First-principles data

## Pt/Ir(111) with an interlayer of Pd and −1.8% strain on the slab
Our DFT code (PBE) results
ε_d: -2.47 eV
lowest ΔE for place exchange with the second layer: 0.08 eV
vertical distance of OH above the scaling line: 0.28 eV
ORR overpotential: 0.471 V

## Pt(111) at −1.5% strain
VASP (RPBE) results
ε_d: -2.04 eV
lowest ΔE for place exchange with the second layer: 0.00 eV
vertical distance of OH above the scaling line: 0.29 eV
ORR overpotential: 0.577 V
hydrogen overpotential: 0.18 V

## Au3Ni on Os(0001) at 400 °C and +0.5% strain
RPBE results
ε_d: -3.78 eV
lowest ΔE for place exchange with the second layer: 1.60 eV
adsorption energy of CO: -0.934 eV